Simulation summary

1. hexagonal Mg₃AuAl₃Si₂ (P6̄2m, hexagonal): DFT (r2SCAN) interband imaginary permittivity ε″ at 0.5 eV 11, interband imaginary permittivity ε″ at 0.75 eV 7.2, interband imaginary permittivity ε″ at 1 eV 7.5, interband imaginary permittivity ε″ at 1.25 eV 29, interband imaginary permittivity ε″ at 1.5 eV 30, interband imaginary permittivity ε″ at 2 eV 41
2. trigonal SrCaCdI₆ (P312, trigonal): rVV10 bulk modulus B_0 16 GPa